First-principles data

| crystal | symmetry | case | method | remark | result |
|---|---|---|---|---|---|
| YScGeO₅ | #15 | - | DFT (r2SCAN) | has imaginary modes; without LO-TO splitting | highest-frequency Γ mode without LO–TO splitting 810 1/cm |
| YSc₅Al₄ | #123 | - | DFT (r2SCAN) | - | formation energy from the elements -0.36 eV atom⁻¹ |
| Dy2OS2 | Pnma | Cl on S's site, site 4c at 0.32 0.25 0.55, in the growth that favours it most | r2SCAN with HSE06 band edges | further charges may be stable | formation energy at the VBM for charge state +1 -2.10 eV |
| YNiRhIn | #216 | - | DFT (r2SCAN) | - | real dielectric function ε1(633 nm) -1.4; imaginary part of the relative permittivity at 633 nm 14 |
| Ba₃O₂(SO₄) | #36 | - | DFT (r2SCAN) | - | formation energy from the elements -2.53 eV atom⁻¹ |
| CuGaI4 | I-4 | - | hybrid DFT (HSE06) | - | softest optical mode frequency at q = 0 (negative if unstable) 31.05 1/cm |
| AgBiCr₂O₈ | #82 | antisite bismuth on the silver sublattice (Bi(Ag)), in equilibrium with the phases into which the crystal would decompose | r2SCAN with HSE06 band edges | further charges may be stable; By its imaginary polar vibration the perfect crystal would distort at 0 K, and these numbers are for the undistorted form | formation energy at the VBM for charge state +2 -3.69 eV |
| CrRh₃Zn₂ | #65 | - | DFT (r2SCAN) | - | avg. Bader vol. (Cr) 9.6 Å³; avg. Bader vol. (Rh) 16.4 Å³; avg. Bader vol. (Zn) 10.6 Å³ |
| CsSn2MoF8 | P-1 | - | r2SCAN+U shifted to the HSE06 gap | - | n (λ = 589 nm, E at 38° to b) 1.67; refractive index at 589 nm for light polarized at 43° to a 1.73; index of refraction at 589 nm almost perpendicular to the ab-plane 1.98 |
| Y₂(CN₂)₃ (yttrium carbodiimide) | #167 | substitutional phosphorus impurity at the nitrogen site (P(N)) | r2SCAN with HSE06 band edges | further charges may be stable | ε(2+/4+) − Ev 0.32 eV; Ec − ε(2+/4+) 4.90 eV; ε(+/2+) − Ev 1.13 eV; Ec − ε(+/2+) 4.09 eV; ε(0/+) − Ev 1.24 eV; Ec − ε(0/+) 3.99 eV |
| Y₅Mo₂O₁₂ | #12 | +3% uniaxial strain along [100], other dimensions held | DFT (r2SCAN) | - | magnetic moment 0.05 μB per atom |
| Y₃Ru₂ | #176 | - | DFT (r2SCAN) | - | absorptive part of the interband relative permittivity at 0.5 eV 57; absorptive part of the interband relative permittivity at 0.75 eV 59; absorptive part of the interband relative permittivity at 1 eV 36; absorptive part of the interband relative permittivity at 1.25 eV 27; absorptive part of the interband relative permittivity at 1.5 eV 28; absorptive part of the interband relative permittivity at 2 eV 22 |
| Mg₂Ti₃O₈ | #186 | antisite magnesium on the titanium sublattice (Mg(Ti)), in the growth that favours it most | r2SCAN with HSE06 band edges | further charges may be stable | defect formation energy at mid-gap 1.46 eV |
| Y₂O₃ (yttria) | #11 | - | DFT (r2SCAN) | - | density of states effective mass for electrons 1.1 mₑ; CB effective density of states at 300 K 2.8e+19 cm^-3; energy separation between the two lowest conduction bands 0.75 eV; hole mass 1.5 mₑ; effective hole mass for density of states calculations 2.0 mₑ; 300 K effective density of valence-band states NV 7.1e+19 cm^-3 |
| Au₆GaSn₂ | #12 | - | DFT (r2SCAN) | - | partial DOS of Au 5d states at EF per eV and Au atom 0.077; partial DOS of Ga 4s states at EF per eV and Ga atom 0.088; partial DOS of Ga 4p states at EF per eV and Ga atom 0.33; partial DOS of Sn 5s states at EF per eV and Sn atom 0.093; partial DOS of Sn 5p states at EF per eV and Sn atom 0.41 |
| CsNaAg₂I₄ | #23 | - | r2SCAN+rVV10 | - | absolute value of eQV_zz/h at the iodine nucleus 537 MHz; highest nuclear quadrupole resonance frequency of iodine 160 MHz |